First-principles data

* rhombohedral Pb₄GeTeS₄ (space group #160): r2SCAN+rVV10 unit cell volume (hexagonal axes, Z = 3) 792.9 Å³
* orthorhombic Sr₂ScTaO₆ (space group #38): GGA-PBEsol unit cell volume (20 atoms) 264.3 Å³
* wurtzite SiGe (space group P63mc): LDA unit cell volume 82.27 Å³, number of atoms in the cell 4
* Sr2SnTe3 (space group C2/m): GGA-PBEsol unit cell volume (Z = 2) 416.1 Å³
* rhombohedral carbon (space group #148): CHGNet 0.3.0 (machine-learned potential) unit cell volume (hexagonal axes, 24 atoms) 137.8 Å³
* rhombohedral Mg₄MnTa₃N₈ (space group #166): r²SCAN unit cell volume (hexagonal axes) 498.7 Å³, number of formula units Z 3
* trigonal ordered MgSe₀.₁₂₅Te₀.₈₇₅ (space group #156): r2SCAN+rVV10 unit cell volume (16 atoms) 518.8 Å³, volume per atom 32.43 Å³
* rhombohedral CoAg₃Al₃ (space group #160): EAM (force field) unit cell volume (hexagonal axes, Z = 3) 335.0 Å³
* ilmenite-type sodium bismuthate: vdW-DF2 unit cell volume (hexagonal axes) 465.6 Å³, number of formula units Z 6, volume per atom 15.52 Å³
* orthorhombic Ta₃NiC₄ (space group #71): GGA-PBEsol unit cell volume (16 atoms) 162.7 Å³
* monoclinic K₂CeI₂Cl₄ (space group #12): r2SCAN+rVV10 unit cell volume 624.2 Å³, number of formula units Z 2
* AgPt3 (space group Pmmm): PET-MAD-S 1.6 (machine-learned potential) unit cell volume (Z = 1) 63.26 Å³
* monoclinic TaSn₃Te₆Se₂ (space group #6): rev-vdW-DF2 unit cell volume 359.7 Å³, number of atoms in the cell 12
* rock-salt magnesium sulfide: PET-OMAD-S+D3(BJ) (machine-learned potential) unit cell volume 133.6 Å³, number of atoms in the cell 8
* rhombohedral ordered ZnSe₀.₅Te₀.₅ (space group #160): GGA-PBE unit cell volume (hexagonal axes, 48 atoms) 1288 Å³
* monoclinic CaBi₄ (space group #15): r2SCAN+rVV10 unit cell volume (Z = 4) 637.2 Å³